DFT (LDA) gives PbSe in Cmcm a cell volume of 212.8 Å³ and a number of atoms in the cell of 8.
MACE-MPA-0 (machine-learned potential) predicts that LiAl7 intermetallic in P-6m2 has a volume of the conventional unit cell of 131.4 Å³, a number of atoms in the cell of 8 and a volume per atom of 16.43 Å³.
PET-OMAD-S (machine-learned potential) gives Zr5Mo2 in I4/mmm a cell volume V (Z = 2) of 276.6 Å³ and a volume per atom of 19.76 Å³.
DFT-r2SCAN gives the calcium lanthanum aluminum oxide Ca2LaAlO5 in P4mm a unit cell volume of 114.5 Å³ and a number of atoms in the cell of 9.